First-principles data

crystal	case	theory	remark	result
a-O60La40	Pt_{La}	hybrid DFT (HSE06)	this method missed its lab check; a learned potential made the glass	std. dev. over sites, vertical level vs. VBM, +1 → 0 1.43 eV; std. dev. over sites, vertical level vs. VBM, 0 → +1 0.27 eV; std. dev. over sites, vertical level vs. VBM, 0 → -1 0.55 eV; std. dev. over sites, vertical level vs. VBM, -1 → 0 0.11 eV; std. dev. over sites, vertical level vs. VBM, -2 → -1 0.19 eV; std. dev. over sites, vertical level vs. VBM, -2 → -3 0.23 eV
amorphous HfO2	holes trapped by the film itself	hybrid DFT (HSE06)	this method missed its lab check; a learned potential made the glass	std. dev. over sites, vertical level vs. VBM, +1 → 0 0.40 eV
a-O45.45Si36.36N18.18	In_{Si}	hybrid DFT (HSE06)	this method missed its lab check in oxides; a learned potential made the glass; HSE06 spreads holes too much in silica	std. dev. over sites, vertical level vs. VBM, 0 → -1 0.51 eV; std. dev. over sites, vertical level vs. VBM, -2 → -1 1.35 eV
a-O63.64Zr18.18Al18.18	C_{i}	hybrid DFT (HSE06)	this method missed its lab check; a learned potential made the glass; only 2 of 6 sites gave a value	std. dev. over sites, vertical level vs. VBM, +2 → +1 0.04 eV
a-O45.45Hf18.18Si18.18N18.18	Cl_{O}	hybrid DFT (HSE06)	this method missed its lab check in oxides; a learned potential made the glass; only 3 of 6 sites gave a value	std. dev. over sites, vertical level vs. VBM, 0 → +1 0.25 eV; std. dev. over sites, vertical level vs. VBM, 0 → -1 0.14 eV
a-O60In40	Ni_{In}	hybrid DFT (HSE06)	this method missed its lab check; a learned potential made the glass	std. dev. over sites, vertical level vs. VBM, -1 → 0 0.19 eV
a-O60La20Al20	Zr_{La}	hybrid DFT (HSE06)	this method missed its lab check; a learned potential made the glass; only 2 of 6 sites gave a value	std. dev. over sites, vertical level vs. VBM, +1 → 0 0.16 eV
a-O60Al40	C_{O}	hybrid DFT (HSE06)	this method missed its lab check; a learned potential made the glass; only 3 of 6 sites gave a value	std. dev. over sites, vertical level vs. VBM, 0 → -1 0.21 eV